Calculated properties

r²SCAN gives Ba3Ga2HfO8 (No. 164) an E above hull of 47 meV/atom, a cohesive energy per atom of 5.83 eV atom⁻¹, a crystal density of 6.52 g/cm3 and a SOC-corrected formation energy of -2.906 eV atom⁻¹. r²SCAN predicts that LiAg2AlF6 (No. 225) has an E above hull of 0.0 meV/atom, a cohesive energy per atom of 4.30 eV atom⁻¹ and a crystal density of 5.45 g/cm3. r²SCAN+rVV10 predicts that AgPuBr6 (No. 12) has an E above hull of 30 meV/atom, a cohesive energy per atom of 3.05 eV atom⁻¹, a crystal density of 5.56 g/cm3 and a SOC-corrected formation energy of -1.064 eV atom⁻¹. r²SCAN predicts that AgRhSnS4 (Imma) has an E above hull of 0.0 meV/atom, a cohesive energy per atom of 3.89 eV atom⁻¹, a crystal density of 5.35 g/cm3 and a SOC-corrected formation energy of -0.542 eV atom⁻¹. r²SCAN+rVV10 predicts that PbMgSn2Br8 (No. 10) has an E above hull of 64 meV/atom, a cohesive energy per atom of 3.02 eV atom⁻¹, a crystal density of 4.71 g/cm3 and a SOC-corrected formation energy of -1.013 eV atom⁻¹. r²SCAN+rVV10 gives Bi4SeS5 (No. 12) an E above hull of 102 meV/atom, a cohesive energy per atom of 3.18 eV atom⁻¹, a crystal density of 6.36 g/cm3 and a SOC-corrected formation energy of -0.228 eV atom⁻¹. r²SCAN+rVV10 predicts that KBr2F (No. 123) has an E above hull of 25 meV/atom, a cohesive energy per atom of 2.66 eV atom⁻¹ and a crystal density of 3.41 g/cm3. r²SCAN+U+rVV10 gives RbHg2TiBr8 (No. 2) an E above hull of 49 meV/atom, a crystal density of 5.03 g/cm3 and a SOC-corrected formation energy of -1.055 eV atom⁻¹. r²SCAN predicts that K4PoO4 (No. 2) has an E above hull of 7 meV/atom, a cohesive energy per atom of 3.30 eV atom⁻¹, a crystal density of 3.73 g/cm3 and a SOC-corrected formation energy of -1.355 eV atom⁻¹. r²SCAN+rVV10 gives BiCuF6 (No. 12) an E above hull of 80 meV/atom, a cohesive energy per atom of 3.60 eV atom⁻¹, a crystal density of 6.54 g/cm3 and a SOC-corrected formation energy of -2.028 eV atom⁻¹. r²SCAN predicts that LiBrF4 (No. 82) has an E above hull of 29 meV/atom, a cohesive energy per atom of 2.73 eV atom⁻¹ and a crystal density of 2.99 g/cm3. r²SCAN+rVV10 gives CsGa2PaBr8 (P-1) an E above hull of 102 meV/atom, a cohesive energy per atom of 3.44 eV atom⁻¹, a crystal density of 4.45 g/cm3 and a SOC-corrected formation energy of -1.315 eV atom⁻¹. r²SCAN+rVV10 gives C13H11BrO2S (P-1) an E above hull of 250 meV/atom, a cohesive energy per atom of 4.95 eV atom⁻¹ and a crystal density of 1.77 g/cm3. r²SCAN gives MgAs2O6 (P-31m) an E above hull of 0.0 meV/atom, a cohesive energy per atom of 4.49 eV atom⁻¹ and a crystal density of 5.00 g/cm3. r²SCAN+rVV10 gives C22H32NiO4P2S4 (No. 2) an E above hull of 132 meV/atom, a cohesive energy per atom of 4.56 eV atom⁻¹ and a crystal density of 1.57 g/cm3. r²SCAN+U predicts that Ba3Ce2O6 (C2/m) has an E above hull of 99 meV/atom and a crystal density of 5.86 g/cm3. r²SCAN+rVV10 predicts that RbYNb6Cl18 (No. 146) has an E above hull of 0.0 meV/atom, a cohesive energy per atom of 4.53 eV atom⁻¹ and a crystal density of 3.61 g/cm3. r²SCAN+rVV10 gives C14H10N2OS (No. 7) an E above hull of 222 meV/atom, a cohesive energy per atom of 5.28 eV atom⁻¹ and a crystal density of 1.50 g/cm3. r²SCAN+rVV10 predicts that Cs2KHgBr5 (No. 36) has an E above hull of 31 meV/atom, a cohesive energy per atom of 2.71 eV atom⁻¹, a crystal density of 4.46 g/cm3 and a SOC-corrected formation energy of -1.524 eV atom⁻¹. r²SCAN+rVV10 gives KPbP (No. 186) an E above hull of 5 meV/atom, a cohesive energy per atom of 2.92 eV atom⁻¹, a crystal density of 5.02 g/cm3 and a SOC-corrected formation energy of -0.374 eV atom⁻¹. r²SCAN+rVV10 predicts that C6H6N4O8 (No. 2) has an E above hull of 562 meV/atom, a cohesive energy per atom of 4.57 eV atom⁻¹ and a crystal density of 2.11 g/cm3. r²SCAN+rVV10 gives C13H13ClCuN2O3 (No. 2) an E above hull of 204 meV/atom, a cohesive energy per atom of 4.93 eV atom⁻¹ and a crystal density of 1.76 g/cm3. r²SCAN+rVV10 predicts that C13H7Cl2N2O2 (No. 2) has an E above hull of 460 meV/atom, a cohesive energy per atom of 5.16 eV atom⁻¹ and a crystal density of 1.66 g/cm3. r²SCAN gives DyVO4 (I41/a) (remark: 4f levels left out) an E above hull of 22 meV/atom and a crystal density of 6.54 g/cm3.